{"formula": "Au₁₂Cu₆Ni", "sg": "R3̄, no. 148", "xc": "r2SCAN", "density of states at the Fermi level with spin-orbit coupling [per eV per atom]": 0.34}
{"formula": "AuLu₂", "sg": "Pnma, no. 62", "xc": "r2SCAN", "interband contribution to ε2 at 3 eV": 8.6, "interband contribution to ε2 at 5 eV": 6.1}
{"formula": "Rh₂AgF₁₁", "sg": "I4/mcm, no. 140", "xc": "r2SCAN", "remark": "has imaginary modes; without LO-TO splitting", "maximum zone-center phonon frequency (no LO-TO splitting) [cm⁻¹]": 707}
{"formula": "Ga₄Ni", "sg": "Im3̄m, no. 229", "xc": "r2SCAN", "average Bader charge of Ni [e]": -0.46, "average Bader charge of Ga [e]": 0.12}